{"formula": "cubic SiGe(110)/tetragonal Si3Ge(112) [diamond structure (110)] heterojunction", "xc": "r²SCAN+rVV10 with HSE06 band edges", "hole barrier from the film into the substrate [eV]": 0.22, "electron barrier from the substrate into the film [eV]": 0.40}
{"formula": "ZrSi2", "sg": "Cmcm", "case": "(100)-oriented surface, 5.5 Å thin film", "xc": "HSE06", "electronic DOS in a window of about ±0.2 eV centered on the Fermi energy [states/eV per atom]": 0.590}
{"formula": "NaAgS", "sg": "F-43m", "xc": "PBEsol on HSE06 bands + SOC", "μ_n (directional avg., T = 300 K) [cm²/(V s)]": 169.2}
{"formula": "BiSiTe3", "sg": "P-31m", "case": "(0001)-oriented surface, terminated by 3 Te over Si", "xc": "r²SCAN+rVV10", "outward displacement of the outermost Te atoms relative to the slab centre [Å]": 0.01}
{"formula": "K2Cd2TeO6", "sg": "C2/m", "xc": "r²SCAN", "average Bader charge of K [e]": 0.86, "average Bader charge of Cd [e]": 1.28, "average Bader charge of Te [e]": 3.32, "average Bader charge of O [e]": -1.27}
{"formula": "tetragonal GeO2", "xc": "GW (G0W0@r²SCAN)", "theoretical bandgap [eV]": 4.40, "measured": "band gap 4.68 eV (rutile)"}
{"formula": "YFe4Si", "sg": "Cmmm", "case": "(010) surface, ending in YSi over Fe", "xc": "r²SCAN", "workfunction [eV]": 3.08}
{"formula": "monoclinic B4C(010) with an orthorhombic Ag3Sn(021) overlayer", "xc": "r²SCAN+rVV10", "closest atomic contact across the interface [Å]": 2.22}
{"formula": "ScAlSn", "sg": "Cmcm", "xc": "r²SCAN", "ρλ figure of merit along the worst transport axis [×10⁻¹⁶ Ω m²]": 21.9}
{"formula": "Mg6Bi2PN", "sg": "Fm-3m", "xc": "r²SCAN + SOC", "remark": "The undoped crystal's own electrons and holes change the coefficient by 10 μV/K or more up to 10¹⁸ per cm³ at 600 K and up to 10¹⁹ at 900 K, and the second set's often at heavier doping and lower temperature too. Those values hang on the gap, and on giving electrons and holes the same relaxation time. r2SCAN usually makes a gap too narrow. HSE06 gives these bands a gap of 0.61 eV", "undoped Seebeck coefficient at room temperature in the density-of-states scattering model [uV/K]": -810, "undoped Seebeck coefficient at 600 K in the density-of-states scattering model [uV/K]": -300, "undoped Seebeck coefficient at 900 K in the density-of-states scattering model [uV/K]": -172}
{"formula": "Sc5YO9", "sg": "P31m", "xc": "r²SCAN", "average volume per atom [Å^3/atom]": 11.4}
{"formula": "Ga2SeS2", "sg": "I41md", "case": "T = 600 K", "xc": "r²SCAN+rVV10", "cubic anharmonic force as a percentage of the harmonic force at classical thermal displacements": 25, "percent 4-phonon contribution to τ⁻¹ of heat-carrying phonons": 30, "wave-like tunneling share of κ_L in percent": 8}